Calculated properties

According to r2SCAN, Sc$_2$Ag$_4$Zn$_5$ (space group Fmmm) has a mean Bader basin volume (Sc) of 12.9 Å³, a mean Bader basin volume (Ag) of 22.0 Å³ and a mean Bader basin volume (Zn) of 16.9 Å³.
At the r2SCAN level, CuMn4S8 (space group F-43m) shows a mean Bader basin volume (Cu) of 13.4 Å³, a mean Bader basin volume (Mn) of 9.3 Å³ and a mean Bader basin volume (S) of 22.8 Å³.